Calculated properties

## Ti₃CN₂ (space group Immm, orthorhombic)
GFN1-xTB (tight binding) results
cell volume (Z = 2): 113.0 Å³

## Hg₂BeSSe₂ (space group P3m1, trigonal)
HSE06 results
volume of the conventional unit cell (Z = 2): 287.5 Å³

## NaLu(SO₄)₂ (space group I-4, tetragonal)
r2SCAN results
conventional cell volume: 255.6 Å³
number of atoms in the cell: 24
volume per atom: 10.65 Å³

## NaBa2N (space group R3m)
r2SCAN results
volume of the conventional unit cell (hexagonal axes): 439.4 Å³
number of formula units Z: 3

## Ba₂GaGeN (space group P2₁/m, monoclinic)
r2SCAN results
volume of the conventional unit cell: 270.4 Å³
number of formula units Z: 2

## VMn5Co6 (space group Cmmm)
r2SCAN results
volume of the conventional unit cell (Z = 2): 281.0 Å³

## TiRe (space group Cmmm, orthorhombic)
LDA results
unit cell volume: 57.97 Å³
number of atoms in the cell: 4

## RbTlRe2O8 (space group P-3m1)
r²SCAN+rVV10 results
unit cell volume (Z = 1): 272.8 Å³
volume per atom: 22.73 Å³

## CdHg₂ZnTe₄ (space group P-4m2, tetragonal)
r²SCAN+rVV10+SOC results
cell volume V: 262.1 Å³
number of atoms in the cell: 8

## HfZrSe₄ (space group P-4m2, tetragonal)
PET-MAD-S 1.6 (machine-learned potential) results
unit cell volume: 145.4 Å³
number of formula units Z: 1
volume per atom: 24.23 Å³

## CuIn (space group P6/mmm, hexagonal)
PET-OMat-S (machine-learned potential) results
unit cell volume: 113.9 Å³
number of atoms in the cell: 6
volume per atom: 18.99 Å³

## ScPtAgIn (space group F-43m, cubic)
r2SCAN results
cell volume V: 291.2 Å³
number of formula units Z: 4

## Rh2WO6 (space group P-31m)
r2SCAN results
unit cell volume: 93.78 Å³
number of formula units Z: 1

## SnSi₃ (space group P6₃/mmc, hexagonal)
r2SCAN results
unit cell volume: 376.0 Å³
number of formula units Z: 4

## PbBe₄SSe₄ (space group I-4m2, tetragonal)
PBEsol results
unit-cell volume (Z = 2): 386.8 Å³

## ilmenite NaBiO3 (space group R-3)
r2SCAN results
unit cell volume (hexagonal axes, 30 atoms): 429.6 Å³
volume per atom: 14.32 Å³

## Al3B2As5 (space group I-4m2)
BLYP results
unit-cell volume (20 atoms): 405.5 Å³

## ZrGeSb (space group P4/nmm, tetragonal)
PBEsol results
unit cell volume (6 atoms): 123.4 Å³
volume per atom: 20.57 Å³

## B2 TiPt
MEAM (force field) results
unit cell volume: 32.16 Å³
number of atoms in the cell: 2

## ferroelectric LiTaO₃
vdW-DF2 results
volume of the conventional unit cell (hexagonal axes): 335.4 Å³
number of atoms in the cell: 30

## Cs3KLi2Sb2 (space group Pm)
PET-MAD-S 1.6 (machine-learned potential) results
cell volume: 331.6 Å³
number of formula units Z: 1

## Ga₂Al₃As₅ (space group Cm, monoclinic)
r2SCAN results
cell volume: 456.8 Å³
number of formula units Z: 2

## SnMoTe₄ (space group P2/m, monoclinic)
rev-vdW-DF2 results
unit cell volume (Z = 1): 172.4 Å³
volume per atom: 28.73 Å³

## MgInGaTe₄ (space group I-4, tetragonal)
r²SCAN+rVV10 results
volume of the unit cell: 466.5 Å³
number of atoms in the cell: 14